BeFeS<sub>2</sub> (space group R3m, no. 160) | HSE06 | theoretical least direct gap 2.68 eV